First-principles data

[PBEsol] RbCsGeBrI₅ (No. 44): conventional cell volume = 696.8 Å³, number of formula units Z = 2
[MACE-MPA-0 (machine-learned potential)] Rb4HCl3 (Cmmm): conventional cell volume = 560.4 Å³, number of atoms in the cell = 16, volume per atom = 35.03 Å³
[TM] V₂RbCsN₄ (No. 216): conventional cell volume = 571.3 Å³, number of atoms in the cell = 32
[r2SCAN] Co₃Ca₂O₈ (No. 12): conventional cell volume = 288.6 Å³, number of atoms in the cell = 26
[r2SCAN] Hf2SnN4 (Cmcm): conventional cell volume (28 atoms) = 339.0 Å³
[PET-MAD-S 1.6+D3(BJ) (machine-learned potential)] Si3GeTe4I4 (P1): conventional cell volume (12 atoms) = 428.4 Å³
[r2SCANh] Mo₃Na₂Te₃O₁₆ (No. 5): conventional cell volume = 673.0 Å³, number of formula units Z = 2
[LDA] SrO₄ (No. 10): conventional cell volume (5 atoms) = 67.72 Å³
[EAM (force field)] Ti₂W₃Ta₂ (No. 166): conventional cell volume (hexagonal axes, 21 atoms) = 354.8 Å³
[PBEsol] Ga₇P₂N₂Sb₃ (No. 160): conventional cell volume (hexagonal axes, 42 atoms) = 874.7 Å³
[PBEsol] HgMg5Se4Te2 (P3m1): conventional cell volume = 346.0 Å³, number of formula units Z = 1
[r2SCAN+rVV10] C14H12BBrF4O2 (P-1): conventional cell volume = 686.1 Å³, number of atoms in the cell = 68